First-principles data

Calculations on BaO4Pb3 (P-62c) with DFT-PBEsol yield a conventional cell volume (Z = 2) of 324.1 Å³. With DFT-PBEsol, we obtain for NbO8TaY2 (P2) a conventional cell volume of 144.7 Å³ and a number of formula units Z of 1. With rev-vdW-DF2, we obtain for As4SSe (P-3m1) a conventional cell volume of 259.8 Å³, a number of atoms in the cell of 12 and a volume per atom of 21.65 Å³. Calculations on zinc-blende CdTe (F-43m) with Stillinger-Weber (force field) yield a conventional cell volume of 275.4 Å³, a number of formula units Z of 4 and a volume per atom of 34.43 Å³. With DFT-r2SCAN, we obtain for CoHfMgPt (F-43m) a conventional cell volume of 255.5 Å³ and a number of formula units Z of 4. Calculations on CdPdScZn (F-43m) with HSE03+SOC yield a conventional cell volume of 282.3 Å³, a number of formula units Z of 4 and a volume per atom of 17.64 Å³. With r²SCAN-L, we obtain for Al4InRh5 (P4/mmm) a conventional cell volume of 140.6 Å³ and a number of atoms in the cell of 10. Calculations on XeICl (P21/c) with r²SCAN+rVV10 yield a conventional cell volume of 528.7 Å³, a number of formula units Z of 4 and a volume per atom of 44.06 Å³. Calculations on CuPd2Sc (P4/mmm) with DFT (LDA) yield a conventional cell volume (Z = 1) of 56.57 Å³. With DFT-r2SCAN, we obtain for TaRh6Ga (P4/mmm) a conventional cell volume (Z = 1) of 113.4 Å³. Calculations on ZrSi5C6 (P-4m2) with GFN1-xTB (tight binding) yield a conventional cell volume (12 atoms) of 145.5 Å³ and a volume per atom of 12.12 Å³. With DFT-PBEsol, we obtain for BaLiSb (P6_3/mmc) a conventional cell volume of 184.4 Å³ and a number of formula units Z of 2. Calculations on Bi2OS2 (P4/nmm) with r²SCAN+rVV10 yield a conventional cell volume (Z = 2) of 216.8 Å³. Calculations on Al2In3P5 (I-4m2) with PET-OMAD-S (machine-learned potential) yield a conventional cell volume of 465.9 Å³ and a number of atoms in the cell of 20. With DFT-r2SCAN, we obtain for CuInSSe (Pmm2) a conventional cell volume of 91.36 Å³ and a number of atoms in the cell of 4. Calculations on F6NbSr (Fm-3m) with DFT-PBEsol yield a conventional cell volume (Z = 4) of 668.1 Å³. With DFT-HSE06, we obtain for CrF2 (P21/c) a conventional cell volume (6 atoms) of 80.28 Å³. Calculations on TaTi2Se6 (C2/m) with HSE06+D3(BJ) yield a conventional cell volume of 374.9 Å³ and a number of atoms in the cell of 18. With DFT-HSE06, we obtain for RuAlO4 (P21/c) (remark: doubtful) a conventional cell volume of 115.7 Å³, a number of formula units Z of 2 and a volume per atom of 9.639 Å³. With mBEEF, we obtain for V2Mn (I4/mmm) a conventional cell volume (Z = 2) of 72.22 Å³. With r²SCAN+D4, we obtain for BCl4I2W (Pmm2) a conventional cell volume of 490.1 Å³ and a number of formula units Z of 2. Calculations on Tl2Te5 (I4/m) with PET-MAD-S 1.6 (machine-learned potential) yield a conventional cell volume of 513.9 Å³ and a number of formula units Z of 2. With MACE-MPA-0 (machine-learned potential), we obtain for Al2Zr2O7 (C2/m) a conventional cell volume (22 atoms) of 288.0 Å³. Calculations on NNbTc (P4/nmm) with DFT-r2SCAN yield a conventional cell volume (6 atoms) of 72.06 Å³. With PET-OMAD-S (machine-learned potential), we obtain for Ag8BC3 (Pm-3m) a conventional cell volume (Z = 1) of 168.0 Å³. With r²SCAN+U, we obtain for Ni7O8 (Cmmm) a conventional cell volume of 286.5 Å³, a number of formula units Z of 2 and a volume per atom of 9.550 Å³. Calculations on GeIn2N4Zn (Pm) with SCAN+rVV10 yield a conventional cell volume (Z = 1) of 107.9 Å³. With r²SCAN+rVV10, we obtain for Br7MoTc (P-1) a conventional cell volume (18 atoms) of 485.6 Å³. Calculations on Co2AlGe2 (P3m1) with DFT (LDA) yield a conventional cell volume of 63.55 Å³ and a number of formula units Z of 1. With rVV10, we obtain for C5H8NO3PTe (P2_1/c) a conventional cell volume (Z = 4) of 882.3 Å³ and a volume per atom of 11.61 Å³. With DFT-r2SCAN, we obtain for CaCo2Ge2Zn (P-3m1) a conventional cell volume of 96.72 Å³ and a number of atoms in the cell of 6. Calculations on B14Cu16PbPoSe32 (I-4) with DFT-r2SCAN yield a conventional cell volume (Z = 2) of 2333 Å³.